Calculated properties

crystal & symmetry & method & free-carrier plasma frequency [eV] & rms electron speed at E_F [×10⁶ m/s] & total density of states at E_F (spin up + spin down) [per eV per atom] & electron-phonon coupling strength & electron–phonon transport coupling constant λ_tr & median phonon energy weighted by α_tr²F(ω)/ω [meV] \\
\hline
SrAg₄In₈ & I4/mmm, No. 139 & r2SCAN & 5.3 & 0.89 & 0.31 & 0.55 & 0.55 & 6.9 \\